| formula | symmetry | functional | result |
|---|---|---|---|
| Zr₂N₂Se | P6₃/mmc, no. 194 | r²SCAN | electron Frohlich coupling 0.648; electron polaron binding 40 meV; electron polaron mass 0.47 m_e; hole Frohlich coupling 0.669; hole polaron binding 42 meV; hole polaron mass 0.53 m_e |
| Sr₂TaN₃ | Cmc2₁, no. 36 | r²SCAN | electron Frohlich coupling 1.35; electron polaron binding 76 meV; electron polaron mass 0.70 m_e; hole Frohlich coupling 3.70; hole polaron binding 215 meV; hole polaron mass 9.8 m_e |
| As₂Te₂O₉ | Cc, no. 9 | r²SCAN | electron Frohlich coupling 2.85; electron polaron binding 182 meV; electron polaron mass 1.7 m_e; hole Frohlich coupling 4.84; hole polaron binding 322 meV; hole polaron mass 10 m_e |
| Si₂(CN₂)N₂ | Aea2, no. 41 | r²SCAN | electron Frohlich coupling 1.97; electron polaron binding 211 meV; electron polaron mass 1.8 m_e; mean longitudinal polar phonon 106 meV |
| Cs2UO4 | I4/mmm | r²SCAN | electron Frohlich coupling 20.6; hole Frohlich coupling 4.13; hole polaron binding 244 meV; hole polaron mass 5.9 m_e; mean longitudinal polar phonon 55 meV |
| BaGa₄O₇ | P6₃/m, no. 176 | r²SCAN | electron Frohlich coupling 1.65; electron polaron binding 104 meV; electron polaron mass 0.43 m_e; mean longitudinal polar phonon 62 meV |
| SrCaAl₄O₈ | Imm2, no. 44 | r²SCAN | electron Frohlich coupling 2.95; electron polaron binding 157 meV; electron polaron mass 0.78 m_e; hole Frohlich coupling 9.61; mean longitudinal polar phonon 51 meV |
| Mg₆CdZnO₈ | P4/mmm, no. 123 | r²SCAN | electron Frohlich coupling 1.61; electron polaron binding 123 meV; electron polaron mass 0.40 m_e; mean longitudinal polar phonon 75 meV |
| Ca₃Si₉B₃₆C | R3m, no. 160 | r²SCAN | electron Frohlich coupling 0.370; electron polaron binding 14 meV; hole Frohlich coupling 0.378; hole polaron binding 14 meV; hole polaron mass 0.85 m_e; mean longitudinal polar phonon 37 meV |
| SrZrO₃ | P4mm, no. 99 | r²SCAN | electron Frohlich coupling 2.98; electron polaron binding 192 meV; electron polaron mass 1.3 m_e; hole Frohlich coupling 4.95; hole polaron binding 328 meV; mean longitudinal polar phonon 62 meV |
| Cu₂CrS₄ | I4̄2m, no. 121 | r2SCAN+rVV10 and r2SCAN | electron Frohlich coupling 0.154; electron polaron binding 7.1 meV; electron polaron mass 1.8 m_e; hole Frohlich coupling 0.120; hole polaron binding 5.5 meV; hole polaron mass 0.92 m_e |
| GaSb₃(PO₄)₆ | R3, no. 146 | r²SCAN | electron Frohlich coupling 2.46; electron polaron binding 190 meV; electron polaron mass 1.2 m_e; hole Frohlich coupling 8.38; mean longitudinal polar phonon 75 meV |
| ZnGeO₃ | Pnma, no. 62 | r²SCAN | electron Frohlich coupling 1.74; electron polaron binding 98 meV; electron polaron mass 0.35 m_e; mean longitudinal polar phonon 55 meV |
| ordered Mg₀.₅Cd₀.₅O | R3̄m, no. 166 | r²SCAN | electron Frohlich coupling 1.22; electron polaron binding 85 meV; electron polaron mass 0.32 m_e; mean longitudinal polar phonon 69 meV |
| double perovskite Sr₂YSbO₆ | - | r²SCAN | electron Frohlich coupling 2.15; electron polaron binding 135 meV; electron polaron mass 0.67 m_e; mean longitudinal polar phonon 61 meV |
| CaCuScSeS₂ | Cmcm, no. 63 | r²SCAN | electron Frohlich coupling 1.80; electron polaron binding 64 meV; electron polaron mass 1.4 m_e; hole Frohlich coupling 1.58; hole polaron binding 57 meV; mean longitudinal polar phonon 35 meV |
| BP | R3̄m, no. 166 | r²SCAN | electron Frohlich coupling 0.020; electron polaron binding 1.6 meV; electron polaron mass 0.32 m_e; hole Frohlich coupling 0.015; hole polaron binding 1.3 meV; hole polaron mass 0.26 m_e |
| BaSn₃S₄ | Pm, no. 6 | r2SCAN+rVV10 and r2SCAN | electron Frohlich coupling 0.935; electron polaron binding 25 meV; electron polaron mass 0.40 m_e; hole Frohlich coupling 1.03; hole polaron binding 28 meV; hole polaron mass 0.53 m_e |
| Ca₃GeSe₄ | Pmm2, no. 25 | r2SCAN+rVV10 and r2SCAN | electron Frohlich coupling 1.66; electron polaron binding 37 meV; hole Frohlich coupling 2.83; hole polaron binding 65 meV; mean longitudinal polar phonon 22 meV |
| Ba₅Zn₂(BO₃)₄F₂ | C2/c, no. 15 | r²SCAN | electron Frohlich coupling 3.26; electron polaron binding 156 meV; electron polaron mass 1.2 m_e; hole Frohlich coupling 17.4; mean longitudinal polar phonon 46 meV |
| krieselite (Al₂GeO₄F₂) | - | r²SCAN | electron Frohlich coupling 1.84; electron polaron binding 170 meV; electron polaron mass 0.65 m_e; hole Frohlich coupling 4.50; hole polaron binding 432 meV; mean longitudinal polar phonon 90 meV |
| ordered In₀.₁₂₅Ga₀.₈₇₅As | F4̄3m, no. 216 | r²SCAN | electron Frohlich coupling 0.054; electron polaron binding 1.8 meV; electron polaron mass 0.046 m_e; hole Frohlich coupling 0.160; hole polaron binding 5.4 meV; hole polaron mass 0.44 m_e |
| SrBi₂HfO₆ | R3, no. 146 | r²SCAN | electron Frohlich coupling 2.95; electron polaron binding 168 meV; hole Frohlich coupling 6.35; mean longitudinal polar phonon 55 meV |
| C₁₀H₂₄CdCl₂N₄S₂ | P1̄, no. 2 | r2SCAN+rVV10 and r2SCAN | electron Frohlich coupling 7.21; hole Frohlich coupling 9.45; mean longitudinal polar phonon 26 meV |